First-principles data

formula, space group, system, method, remark, magnetization M [μB/atom]
LiTa4C14S8, P3, -, r2SCAN+rVV10, -, 0.00
MnCu6Zn, P-6m2, -, r2SCAN, -, 0.00
tetragonal NbRu, -, -, r2SCAN, -, 0.21
CrMn2ZnN, P4/mmm, -, r2SCAN, -, 0.00
NiIrO4, P-421m, -, r2SCAN+U, -, 0.17
AlCrRhO6, P42nm, -, r2SCAN, -, 0.00
Rb2Ni2USe4, P-1, -, r2SCAN+rVV10, -, 0.00
NaLa2TaO6, P21/c, -, HSE06, -, 0.00
Co2Al3, I4/mmm, 1.5 GPa, PBEsol+SOC, -, 0.21
Mg3Fe4V6O24, P-1, -, r2SCAN+U, -, 0.00
Hg2ReF6, Cmmm, -, r2SCAN+rVV10, -, 0.00
Pb3Mn2PaO9, P-3m1, -, r2SCAN+U, -, 0.47
V3Rh5Pd, P63/mcm, -, r2SCAN, -, 0.22
ScTiRuCo, P4mm, -, AM05, -, 0.04
CdSiS3, Pc, -, r2SCAN, -, 0.00
Na3Ce2NpTe6, C2/m, -, r2SCAN+rVV10, -, 0.50
Zn3BeB6O13, R3m, -, PBEsol, -, 0.00
Ca2Ir3O8, R-3m, -, r2SCAN, -, 0.08
Mn2N, Pbcn, spins alternating (100) planes, PBEsol, -, 0.00
Na2IrF6, P-31m, 7.5 GPa, vdW-DF-cx, -, 0.11
MnNiRh2, P4/mmm, -, r2SCAN, -, 0.00
Ti2MnIn, Fm-3m, -, r2SCAN, -, 0.24
W2FeB2, P4/mbm, -, r2SCAN, -, 0.00
Gd2Mn2O7, C2/m, -, PBEsol+SOC, -, 1.81
SrPu4O12, C2/m, -, r2SCAN+U, -, 0.59
NiAgIr6, P4/mmm, lattice parameters set to PtAgIr6 values, HSE12s, "doubtful: the run may have ended in a false, metastable or unconverged electronic or spin state", 0.76
Cu2NiTeO6, I212121, -, r2SCAN+U, -, 0.10
YTi2Mn3, P4/mmm, lattice parameters set to YTi2Ru3 values, r2SCAN, doubtful, 1.08
Na2CrF4, P21/c, -, vdW-DF-C09, -, 0.57
Mg2TaN3, C2/m, -, r2SCAN, -, 0.00
Y2FeCo3, P63/mmc, -, r2SCAN, -, 0.97
FrTiTe2, C2/c, -, r2SCAN+rVV10, -, 0.25